Calculated properties

1. monoclinic Mn1 Pd1 Te3 (Pm, monoclinic): r²SCAN+rVV10 (ρλ)_max (worst transport axis) 30.7 ×10⁻¹⁶ Ω m², current spin polarization 62 %
2. orthorhombic Mg1 O2 Zn1 (Pmm2, orthorhombic), Ag_Zn (site 2 of 3), substitution level 1/8: HSE06 hybrid DFT computed largest gap near E_F 1.916 eV, computed HOMO-LUMO energy gap ΔE_HL 0.069 eV, net spin magnetisation per cell 1 μ_B, maximum spin magnetic moment on a single atom 0.285 μ_B [experimental value: Mg0.5Zn0.5O (alloy): band gap 4.5 eV (film)]
3. rhombohedral Ca1 Fe7 Mn1 O24 Sr7 (R3m, rhombohedral): HSE06 hybrid DFT computed E_g 0.00 eV
4. rhombohedral Mn4 Sc1 Ti1 (R3m, rhombohedral): r2SCAN meta-GGA mass per unit volume 5.54 g/cm^3, crystal binding energy relative to isolated atoms 3.70 eV/atom, electronic DOS g(E_F) 0.76 per eV per atom
5. tetragonal Cd4 Fe1 O1 Te4 (I-4, tetragonal): r2SCAN meta-GGA enthalpy of formation -0.51 eV/atom
6. triclinic Hg2P2O7·2H2O (P-1, triclinic), Ag_Hg, Wyck. 2i, x/a = 0.19, y/b = 0.23, z/c = 0.02: DD-RSH-CAM charge-state transition level (+/0) under the CBM 5.16 eV, charge-state transition level (0/-) referenced to the VBM 2.82 eV, charge-state transition level (0/-) under the CBM 3.06 eV
7. cubic Cd1 Na1 P1 (F-43m, cubic): HSE06 hybrid DFT V/N 21.7 Å3/atom
8. orthorhombic Rb2 S2 Zn1 (Ibam, orthorhombic): PET-OMAD-S (machine-learned potential) Hill-averaged shear modulus G_H 11.04 GPa, Hill-averaged Young's modulus 28.83 GPa, Poisson's ratio ν_H in the Hill approximation 0.305, polycrystalline longitudinal sound velocity 3.329 km s⁻¹, S-wave velocity of the polycrystalline material 1.762 km s⁻¹, Debye characteristic temperature from elastic data 193.0 K
9. orthorhombic SrZrO3 (Pnma, orthorhombic), N_O, 8d site (0.21, 0.54, 0.71), growth conditions most favorable to the defect: r²SCAN with HSE06 band edges (remark: further charges may be stable) defect formation energy E^f for a mid-gap Fermi level 1.48 eV
10. monoclinic Ag1 Al6 Ca2 (C2/m, monoclinic): r2SCAN meta-GGA elastic tensor component C46 -1.4 GPa
11. PdNbO4 (Pnna): r2SCAN meta-GGA enthalpy of formation -1.82 eV/atom
12. Cu6SnWSe4S4 (Imm2): HSE06 hybrid DFT enthalpy of formation -0.46 eV/atom
13. monoclinic Ag2 K2 S4 Th1 (C2/m, monoclinic): r²SCAN+rVV10 minimum silver–sulfur bond distance d_min 2.54 Å, minimum thorium–sulfur bond distance d_min 2.80 Å, minimum potassium–sulfur bond distance d_min 3.24 Å
14. monoclinic Se8 Ti5 Tl1 (C2/m, monoclinic): r2SCAN meta-GGA average Bader charge of Tl 0.66 e, average Bader charge of Ti 1.58 e, average Bader charge of Se -1.07 e
15. Cs2CaZnAs2 (Ibam): r²SCAN+rVV10 shifted to the HSE06 gap computed absorption edge offset above E_g 0.61 eV, direct-transition absorption onset at α = 10 × 10⁴ cm⁻¹ 2.56 eV, absorption coefficient at 589 nm from direct transitions 0.23 per μm, η_max of an ideal 0.5 μm thick solar cell (direct transitions only) 13.1 %
16. hexagonal Er1 Tl1 Zn1 (P63/mmc, hexagonal), (20-23) slab, Zn-terminated, with Er and Tl beneath: r2SCAN meta-GGA workfunction 3.66 eV